{"formula": "ZrNbAg₁₂Sb₂", "sg": "I4/mmm, #139", "xc": "DFT-PBEsol", "lowest Γ-point phonon frequency excluding acoustic modes (imaginary reported as negative) [cm-1]": 42.75}
{"formula": "GeSn₃S₇Se", "sg": "P3m1, #156", "case": "on the lattice of HfSn3S7Se", "xc": "rVV10", "lowest Γ-point phonon frequency excluding acoustic modes (imaginary reported as negative) [cm-1]": 17.05}
{"formula": "CsNaMoCl₆", "sg": "P312, #149", "case": "-2.4% biaxial strain in the (0001) plane", "xc": "MACE-MPA-0 (machine-learned potential)", "lowest Γ-point phonon frequency excluding acoustic modes (imaginary reported as negative) [cm-1]": 22.67}
{"formula": "MoPd4", "sg": "R-3m", "case": "+1.5% biaxial strain in the (0001) plane, other dimensions held", "xc": "SevenNet-0 (machine-learned potential)", "lowest Γ-point phonon frequency excluding acoustic modes (imaginary reported as negative) [cm-1]": 49.10}
{"formula": "Mg2LaTaO6", "sg": "C2/m", "xc": "MACE-MPA-0 (machine-learned potential)", "lowest Γ-point phonon frequency excluding acoustic modes (imaginary reported as negative) [cm-1]": -131.7}
{"formula": "WNb₂Al", "sg": "P4/mmm, #123", "xc": "DFT-PBEsol", "lowest Γ-point phonon frequency excluding acoustic modes (imaginary reported as negative) [cm-1]": 149.4, "phonon contribution to the basal-plane electrical resistivity at 300 K [μΩ cm]": 30.47, "ρph(300 K) along c [μΩ cm]": 49.98, "e-ph coupling constant": 0.482, "300 K electron mean free path [nm]": 3.861}
{"formula": "Ba₂LaBiO₆", "sg": "C2/m, #12", "case": "-4.5% uniaxial strain along [010], other dimensions held", "xc": "HSE12", "lowest Γ-point phonon frequency excluding acoustic modes (imaginary reported as negative) [cm-1]": 33.22}
{"formula": "YGaO₂S", "sg": "P4mm, #99", "xc": "SevenNet-l3i5+D3(BJ) (machine-learned potential)", "lowest Γ-point phonon frequency excluding acoustic modes (imaginary reported as negative) [cm-1]": 141.6}
{"formula": "Zn2PBr", "sg": "I-42d", "case": "-1.5% uniaxial strain along [001]", "xc": "r²SCAN+D3(BJ)-ATM", "lowest Γ-point phonon frequency excluding acoustic modes (imaginary reported as negative) [cm-1]": 44.84, "ε∞ (isotropic average)": 5.858, "static refractive index n(0) averaged over directions": 2.420, "optical anisotropy Δn (ne − no)": 0.024}
{"formula": "Cd₂Be₂S₃Se", "sg": "R3m, #160", "case": "-1.5% uniaxial strain along [1-100]", "xc": "DFT-PBEsol", "lowest Γ-point phonon frequency excluding acoustic modes (imaginary reported as negative) [cm-1]": 32.33, "ε∞ (isotropic average)": 6.171, "static refractive index n(0) averaged over directions": 2.484}
{"formula": "SrSb₂O₄", "sg": "C2/m, #12", "xc": "r²SCAN+D3(BJ)", "lowest Γ-point phonon frequency excluding acoustic modes (imaginary reported as negative) [cm-1]": 38.44}
{"formula": "ZrHfMo", "sg": "P3m1, #156", "xc": "DFT-r2SCAN", "lowest Γ-point phonon frequency excluding acoustic modes (imaginary reported as negative) [cm-1]": 87.05}
{"formula": "SrBi₂O₆", "sg": "P-31m, #162", "xc": "PET-MAD-S 1.6 (machine-learned potential)", "lowest Γ-point phonon frequency excluding acoustic modes (imaginary reported as negative) [cm-1]": 87.58}
{"formula": "CaAgZnSi₂", "sg": "I-4m2, #119", "xc": "DFT-PBEsol", "lowest Γ-point phonon frequency excluding acoustic modes (imaginary reported as negative) [cm-1]": 88.13}
{"formula": "NiTe₅", "sg": "Cmmm, #65", "xc": "PET-OMat-S (machine-learned potential)", "lowest Γ-point phonon frequency excluding acoustic modes (imaginary reported as negative) [cm-1]": -35.64}
{"formula": "Ca2V2O7", "sg": "P-1", "case": "+1% biaxial strain in the (001) plane", "xc": "DFT-PBEsol", "lowest Γ-point phonon frequency excluding acoustic modes (imaginary reported as negative) [cm-1]": 63.84, "ε∞ (isotropic average)": 4.051, "static refractive index n(0) averaged over directions": 2.013}
{"formula": "NbAsS", "sg": "Immm, #71", "case": "+3% uniaxial strain along [001], other dimensions held", "xc": "DFT-r2SCAN", "lowest Γ-point phonon frequency excluding acoustic modes (imaginary reported as negative) [cm-1]": 69.99}
{"formula": "PtPdIn", "sg": "C2/m, #12", "xc": "DFT-HSE06", "lowest Γ-point phonon frequency excluding acoustic modes (imaginary reported as negative) [cm-1]": 71.20}
{"formula": "HfNb3Ti2N6", "sg": "P3m1", "xc": "PET-OMAD-S (machine-learned potential)", "lowest Γ-point phonon frequency excluding acoustic modes (imaginary reported as negative) [cm-1]": 75.80}
{"formula": "TiCrNiAl", "sg": "F-43m, #216", "case": "-2.4% uniaxial strain along [001]", "xc": "DFT-r2SCAN", "lowest Γ-point phonon frequency excluding acoustic modes (imaginary reported as negative) [cm-1]": 143.0}
{"formula": "BaMg₂O₃", "sg": "Immm, #71", "case": "at 4 GPa", "xc": "DFT-r2SCAN", "lowest Γ-point phonon frequency excluding acoustic modes (imaginary reported as negative) [cm-1]": 122.7, "mean κ_lat (T = 300 K) [W/mK]": 12.70, "direction-averaged lattice contribution to the thermal conductivity at 300 K with every element isotopically pure [W/mK]": 12.99}
{"formula": "InGa₂AlP₄", "sg": "P3m1, #156", "xc": "DFT-HSE06", "lowest Γ-point phonon frequency excluding acoustic modes (imaginary reported as negative) [cm-1]": 55.50}
{"formula": "Ta₂MoWC₂", "sg": "P3m1, #156", "xc": "MACE-MPA-0 (machine-learned potential)", "lowest Γ-point phonon frequency excluding acoustic modes (imaginary reported as negative) [cm-1]": 54.66}
{"formula": "ZrAg₅", "sg": "P4/mmm, #123", "xc": "DFT-PBEsol", "lowest Γ-point phonon frequency excluding acoustic modes (imaginary reported as negative) [cm-1]": 65.12, "phonon contribution to the basal-plane electrical resistivity at 300 K [μΩ cm]": 12.84, "ρph(300 K) along c [μΩ cm]": 22.75, "e-ph coupling constant": 0.459, "300 K electron mean free path [nm]": 10.63}
{"formula": "LiBeAs", "sg": "P63mc", "xc": "PET-MAD-S 1.6 (machine-learned potential)", "lowest Γ-point phonon frequency excluding acoustic modes (imaginary reported as negative) [cm-1]": 148.2}
{"formula": "Ti₅C₂N₃", "sg": "P-6m2, #187", "xc": "PET-OMat-S (machine-learned potential)", "lowest Γ-point phonon frequency excluding acoustic modes (imaginary reported as negative) [cm-1]": 65.59}
{"formula": "BaLu₂O₄", "sg": "Fd-3m, #227", "xc": "DFT-PBEsol", "lowest Γ-point phonon frequency excluding acoustic modes (imaginary reported as negative) [cm-1]": 82.73, "ε∞ (isotropic average)": 4.141, "mean κ_lat (T = 300 K) [W/mK]": 7.634, "direction-averaged lattice contribution to the thermal conductivity at 300 K with every element isotopically pure [W/mK]": 7.642, "static refractive index n(0) averaged over directions": 2.035, "optical anisotropy Δn (ne − no)": 0.000}
{"formula": "BaAg₂As₂", "sg": "I4/mmm, #139", "case": "on the lattice of BaAg2Si2", "xc": "SevenNet-l3i5 (machine-learned potential)", "lowest Γ-point phonon frequency excluding acoustic modes (imaginary reported as negative) [cm-1]": -45.79}
{"formula": "VMoN", "sg": "P4/nmm, #129", "case": "on the lattice of NbMoN", "xc": "PET-OMAD-S (machine-learned potential)", "lowest Γ-point phonon frequency excluding acoustic modes (imaginary reported as negative) [cm-1]": 127.2}
{"formula": "SrPd₂SiSb", "sg": "I4mm, #107", "xc": "HSE12", "lowest Γ-point phonon frequency excluding acoustic modes (imaginary reported as negative) [cm-1]": 44.96}
{"formula": "ZrSe2I2", "sg": "C2/m", "case": "-1% biaxial strain in the (001) plane", "xc": "r²SCAN+D3(BJ)", "lowest Γ-point phonon frequency excluding acoustic modes (imaginary reported as negative) [cm-1]": 47.45}
{"formula": "3R-LaCuO₂", "xc": "DFT-r2SCAN", "lowest Γ-point phonon frequency excluding acoustic modes (imaginary reported as negative) [cm-1]": 119.3, "mean κ_lat (T = 300 K) [W/mK]": 14.77, "lattice thermal conductivity perpendicular to the c axis at 300 K [W/mK]": 12.70, "κL,c(300 K) [W/mK]": 18.91, "direction-averaged lattice contribution to the thermal conductivity at 300 K with every element isotopically pure [W/mK]": 14.83}